Compound & Space group & Functional & Remark & net magnetisation per formula unit [μB] \\
\hline
AlRu₄TiSi₂ & No. 123 & r2SCAN meta-GGA & - & 0.00 \\
NiVB₂ & No. 62 & DFT (PBE) & - & 0.00 \\
Cu2SiF6 & Pa-3 & r2SCAN+U & - & 0.00 \\
Co₅Si₆ & No. 71 & DFT (PBEsol) & another spin order may be lower & 1.86 \\
CrHf₄C₂Te & No. 187 & PBEsol+SOC & another spin order may be lower & 2.45 \\
MgHgPtGd & No. 216 & DFT (PBE) & another spin order may be lower & 7.13 \\
CrAg₂Rb₃Br₉ & No. 164 & r2SCAN+U+rVV10 & - & 3.99 \\
Bi₂CrTi₆ & No. 189 & r2SCAN meta-GGA & - & 0.00 \\
TiCo6Ga & Fm-3m & DFT (PBEsol) & - & 6.38 \\
Sr2Cu3O6 & C2/m & DFT (PBE) & - & 0.00 \\
SbVTe4 & P-6m2 & PBE+D3(BJ) & another spin order may be lower & 0.88 \\
orthorhombic perovskite MnNaF₃ & - & PBE+U & in its own antiferromagnetic order & 0.00 \\
CoBaF₆ & No. 166 & PBEsol+SOC & other calculations of this phase find no net moment & 1.00 \\
Co3Pt2Cu7 & P2/m & r2SCAN+rVV10 & another spin order may be lower & 6.24 \\
D03-ordered AlFe₃ & - & PBE0 & - & 8.91 \\
CrTlTe₂ & No. 164 & r2SCAN meta-GGA & the magnetic order is undecided & 0.00 \\
SnNi₂Cr & No. 221 & DFT (PBEsol) & not the ground state & 2.42 \\
IrBS₃ & No. 148 & r2SCAN meta-GGA & - & 0.00 \\
Mo₂Te₃S & No. 2 & r2SCAN+D4 & - & 0.00 \\
GaIn₂Zn₃As₃Te₃ & No. 25 & r2SCAN+rVV10 & - & 0.00 \\
Ir₆VTi₅ & No. 71 & r2SCAN meta-GGA & - & 0.00 \\
Al₆YEu₂Ge₆ & No. 162 & r2SCAN meta-GGA & another spin order may be lower & 14.02 \\
Zr6Pt7Ga16 & Fm-3m & r2SCAN meta-GGA & - & 0.00 \\
NaB₃O₅ & No. 8 & r2SCAN+rVV10 & - & 0.00 \\